Calculated properties

[r²SCAN+rVV10] Pd3Tl (Pm-3m, #221): total spin moment = 0.00 μB per formula unit
[r2SCAN meta-GGA] grossular (Ca3Al2Si3O12): total spin moment = 0.00 μB per formula unit
[DFT (PBE)] In7GeIrO8 (F-43m, #216): total spin moment = 0.00 μB per formula unit
[r²SCAN+rVV10] Tl2PdAs2Se5 (P-1): total spin moment = 0.00 μB per formula unit
[r2SCAN meta-GGA] Au3Zn (I4/mcm, #140): total spin moment = 0.00 μB per formula unit
[r2SCAN meta-GGA] Co2HfTe2 (P-3m1): total spin moment = 0.00 μB per formula unit
[r2SCAN meta-GGA] Ba3W2O6N2 (R-3m, #166): total spin moment = 0.00 μB per formula unit
[optB86b-vdW] Tl2Au4Se3 (Pmmn, #59): total spin moment = 0.00 μB per formula unit
[r²SCAN+rVV10] Lu6MoSb2 (P-62m): total spin moment = 0.00 μB per formula unit
[r²SCAN+rVV10] NiAuTe (Cm, #8): total spin moment = 0.00 μB per formula unit
[r²SCANh] Na2PdS2 (Cmc21): total spin moment = 0.00 μB per formula unit
[r²SCAN+rVV10] Ba3CrU2S9 (P-3m1, #164): total spin moment = 6.0 μB per formula unit
[DFT (PBEsol)] Ba2Hg2InSn (P-6m2, #187): total spin moment = 0.00 μB per formula unit
[DFT (PBEsol)] L21 Ni2VSn: total spin moment = 0.00 μB per formula unit
[DFT-LDA] Co8Sn (I4/mmm, #139): total spin moment = 11.22 μB per formula unit
[DFT-LDA] Mn3Co3AsSbP (P-6, #174) (remark: another spin order may be lower): total spin moment = 9.31 μB per formula unit
[r2SCAN meta-GGA] Zr16GaSi7 (I422, #97): total spin moment = 0.00 μB per formula unit
[mBJ] Ba4ZrSn2RuO12 (R-3m, #166) (remark: another spin order may be lower): total spin moment = 2.0 μB per formula unit
[r²SCAN+rVV10] AgBiTe2 (I-42d, #122): total spin moment = 0.00 μB per formula unit
[r²SCAN+rVV10] Cd2BeTe3 (Cmc21, #36): total spin moment = 0.00 μB per formula unit
[r²SCAN+U] YBi2SbO6 (P2/c, #13): total spin moment = 0.00 μB per formula unit
[r2SCAN meta-GGA] MnAl2O4 (I-4): total spin moment = 0.00 μB per formula unit
[r²SCAN+rVV10] AgInHfS4 (Imma, #74): total spin moment = 0.00 μB per formula unit
[r2SCAN meta-GGA] CaMg2F6 (P-31m): total spin moment = 0.00 μB per formula unit